DFT results

At the PBE level, SnGeSSe in No. 160 shows a unit-cell volume (hexagonal axes) of 293.3 Å³ and a number of formula units Z of 3. According to r2SCAN, Rh2MgY in No. 225 has a unit-cell volume (16 atoms) of 278.2 Å³.